First-principles data

| Compound | Symmetry | Theory | Remark | Total magnetic moment [μB/formula unit] |
|---|---|---|---|---|
| NiTiTe4 | P21/m, #11 | r²SCAN+rVV10 | the magnetic order is undecided | 0.00 |
| Ca2RhSi | P21/c, #14 | DFT-r2SCAN | - | 0.00 |
| Cu3AsS3 | P213, #198 | DFT-r2SCAN | - | 0.00 |
| Fe5Zn2Al | I4/mmm, #139 | DFT-r2SCAN | - | 12.61 |